Computed values

Compound; Space group; Method; rms displacement of Ca along the a axis at 298 K [Å]; Ca rms displacement from equilibrium along b, ⟨u_b²⟩^(1/2), at 298 K [Å]; rms displacement of Ca along c at 298 K [Å]; rms displacement of Mn along the a axis at 298 K [Å]; Mn rms displacement from equilibrium along b, ⟨u_b²⟩^(1/2), at 298 K [Å]; rms displacement of Mn along c at 298 K [Å]
Ca2MnTa2O8; C2/c; r2SCAN+U; 0.125; 0.084; 0.090; 0.092; 0.102; 0.082